SrGeAs2O8 (C2/m)
functional: MACE-MPA-0 (machine-learned potential)
cell volume (24 atoms): 333.8 Å³

Co3Mg12Ru5 (R3)
functional: DFT-r2SCAN
cell volume (hexagonal axes): 972.0 Å³
number of atoms in the cell: 60